Heusler Co2TiSi(211) surface
functional: r²SCAN
surface energy: 2.79 J/m2

Sc2AlInO6 in P21/c
functional: GGA-PBEsol
mean electronic relative permittivity: 4.726
long-wavelength refractive index (mean over directions): 2.174

SrYAuS3 in Cmcm
functional: r²SCAN
electrons per atom (filled shells, Y 4d): 1.9
electrons per atom (filled shells, Au 5d): 9.6
band centre from the valence band top (filled shells, Au 5d): -3.84 eV
electrons per atom (filled shells, S 3p): 4.9
band centre from the valence band top (filled shells, S 3p): -2.67 eV

amorphous Nb28.57O71.43, Ag-on-Nb substitution (Ag_{Nb}), arithmetic mean over sites
functional: r²SCAN
remark: the same calculation in HSE06 failed its lab check; a learned potential made the glass
transition level above valence band (-2/-4): 1.49 eV
transition level above valence band (0/-3): 1.16 eV
transition level above valence band (-1/-4): 1.36 eV

Pm-3m CoGa(110) on P-3m1 Sm2O2Se(01-11)
functional: r2SCAN+rVV10
remark: this method failed a lab check: work of separation
work of separation: 1.05 J/m²

germanium(IV) sulfate (Ge(SO4)2) in C2/c, T/K = 300
functional: r2SCAN+rVV10
cubic forces at classical thermal displacements percent of harmonic: 12
four phonon percent of heat carrying phonons scattering: 20
tunnelling percent of conductivity: 8

HfNbIr2 in P4/mmm
functional: r²SCAN
mean Bader charge (Hf): 1.68 e
mean Bader charge (Nb): 1.27 e
mean Bader charge (Ir): -1.48 e

Y2AuGa3 in P3m1
functional: r²SCAN
volume: 20.7 Å³/atom

CaInGaO4 in Cmcm
functional: r²SCAN
field gradient Vzz (Ca): 1.41 ×10²¹ V/m²
field gradient's asymmetry (Ca): 0.57
quadrupole coupling size (Ca): 1.39 MHz
highest NQR line (Ca): 0.288 MHz
field gradient Vzz (In): 13.8 ×10²¹ V/m²
field gradient's asymmetry (In): 0.62

Zn3WN4 in Pmn21, N vacancy, site 2a at 0 0.14 0.62
functional: r2SCAN with HSE06 band edges
remark: further charges may be stable
zero phonon line (hole capture at charge 0): 2.37 eV
relaxation energy (hole capture at charge 0): 0.50 eV
mean phonon energy (hole capture at charge 0): 59 meV
lower bound on the Huang Rhys factor (hole capture at charge 0): 8.4
classical barrier to nonradiative capture (hole capture at charge 0): 1.76 eV
emission peak if radiative (hole capture at charge 0): 1.87 eV

MgZnSn2P4O16 in C2/m, -1.5% biaxial strain parallel to (001)
functional: MACE-MPA-0 (machine-learned potential)
energy relative to the unstrained cell: 4.318 meV/atom
mean in-plane stress, positive in tension: -3.889 GPa

Mg3Zn2Ga3 in Cmcm
functional: r²SCAN
formation energy: -0.12 eV/atom